DFT results

## TiPt₂Al (space group No. 123)
hybrid DFT (HSE06) results
remark: without LO-TO splitting
highest phonon wavenumber at q = 0 (without LO–TO splitting): 364 cm^-1

## BiSbO₃ (space group No. 33)
DFT (LDA) results
computed band-gap energy: 2.38 eV

## AgCuCdSnSe₃S (space group No. 1)
hybrid DFT (HSE06) results
electron effective mass: 0.10 m₀

## cristobalite-type BAsO₄, (110) plane strained biaxially by -2.4%
hybrid DFT (HSE06) results
computed band-gap energy: 6.86 eV

## L12 MnPd₃
DFT (r2SCAN) results
number of 3d electrons per manganese atom in filled states: 5.4
occupied Mn 3d band centre relative to EF: -2.98 eV
number of 4d electrons per palladium atom in filled states: 9.4
occupied Pd 4d band centre relative to EF: -2.70 eV

## GaAl₄ (space group No. 139)
DFT (r2SCAN) results
unscreened plasma frequency: 11.49 eV
rms band velocity at the Fermi level: 15.1 ×10⁵ m/s
bulk resistivity × electron mean free path: 5.96 ×10⁻¹⁶ Ω m²
minimum plasma frequency: 11.40 eV
maximum Drude plasma frequency: 11.54 eV
ρ0λ along the best axis: 5.91 ×10⁻¹⁶ Ω m²

## Nb₂MnFe₅B₂ (space group No. 127)
DFT (r2SCAN) results
number of 2p electrons per boron atom in filled states: 2.7
occupied B 2p band centre relative to EF: -4.13 eV

## MgAgAu₂Zn (space group No. 11)
DFT (r2SCAN) results
elastic tensor component C44: 34.3 GPa
elastic tensor component C55: 31.1 GPa
elastic tensor component C66: 53.0 GPa
elastic tensor component C15: -23.4 GPa
elastic tensor component C25: 13.6 GPa
elastic tensor component C35: 20.2 GPa

## TaAs₂ (space group No. 181)
PET-OMat-S (machine-learned potential) results
lowest q = 0 optical phonon frequency ν_opt (minus sign if imaginary): 53.43 cm^-1

## MgZrPt4Zn2 (space group P4/mmm)
DFT (r2SCAN) results
magnitude of CQ(Zr): 7.74 MHz
highest pure quadrupole resonance frequency of zirconium: 2.32 MHz

## K3La2NpS6 (space group C2/m)
hybrid DFT (HSE06) results
computed minimum direct band gap: 2.12 eV

## F-43m GaN(110) on Pnnm In4Te3(010)
r2SCAN+rVV10 results
separation work: 0.65 J/m^2
shortest nearest-neighbor distance across the interface: 2.24 angstrom
interfacial dipole: 0.53 eV

## Sr₂Pt₄Ge₃Bi (space group No. 115)
DFT (r2SCAN) results
Vzz at the Sr nucleus: 1.97 ×10²¹ V/m²
(Vxx − Vyy)/Vzz at the Sr site: 0.47
magnitude of CQ(Sr): 14.5 MHz
highest pure quadrupole resonance frequency of strontium: 2.38 MHz
Vzz at the Bi nucleus: -38.1 ×10²¹ V/m²
(Vxx − Vyy)/Vzz at the Bi site: 0.00

## tetragonal YPO₄(100) on cubic NbRuSb(110)
r2SCAN+rVV10 results
separation work: 1.55 J/m^2
shortest nearest-neighbor distance across the interface: 2.11 angstrom
interfacial dipole: -0.179 eV

## Ba₂P₂O₇ (space group No. 62)
DFT (r2SCAN) results
specific heat capacity at constant volume cV (T = 298 K): 0.421 J/(g K)

## wurtzite AlN (space group P63mc), Ca on Al's site next to O on N's site
hybrid DFT (HSE06) results
remark: at or just beyond a band edge in HSE06
(0/2-) defect level above the top of the valence band: 5.80 eV
(0/2-) defect level below the bottom of the conduction band: -0.20 eV

## K₃SmNb₂O₈ (space group No. 164)
r2SCAN shifted to the HSE06 gap results
refractive index perpendicular to the c axis at 589 nm: 1.78
c-axis refractive index at 589 nm: 1.85

## W2RuAg (space group Pmm2), at 4 GPa
DFT (LDA) results
DOS within ~0.2 eV of EF: 0.737 states/eV per atom
average Fermi velocity: 3.937 10⁵ m/s

## Tl₂ZrW₃O₁₂ (space group No. 166)
DFT (r2SCAN) results
number of 5d electrons per tungsten atom in filled states: 3.0
tungsten 5d band centre (filled states only, valence band top at zero): -4.11 eV
number of 2p electrons per oxygen atom in filled states: 4.8
oxygen 2p band centre (filled states only, valence band top at zero): -2.20 eV

## C21H25NO6 (space group P1)
r2SCAN+rVV10 results
nearest-neighbour H–N distance: 1.02 angstrom
nearest-neighbour C–H distance: 1.08 angstrom
nearest-neighbour C–O distance: 1.21 angstrom
nearest-neighbour C–C distance: 1.37 angstrom

## Li₅AlO₄ (space group No. 59)
DFT (r2SCAN) results
rms vibrational amplitude of lithium along a single axis at T = 0 K: 0.080 angstrom
rms vibrational amplitude of aluminum along a single axis at T = 0 K: 0.044 angstrom
rms vibrational amplitude of oxygen along a single axis at T = 0 K: 0.056 angstrom

## CsFePO4·6H2O (space group P1)
r2SCAN+U results
E_f: -1.45 eV atom⁻¹

## ScAlF₆ (space group No. 148)
r2SCAN shifted to the HSE06 gap results
refractive index extrapolated to infinite wavelength: 1.41
high-frequency dielectric constant: 1.98
refractive index n (λ = 589 nm): 1.41
long-wavelength birefringence: 0.000
birefringence at a wavelength of 589 nm: 0.000
constringence: 96

## Sc₂RhB₆(100) (space group No. 55), ScB-terminated, with B beneath
DFT (r2SCAN) results
work function: 3.77 eV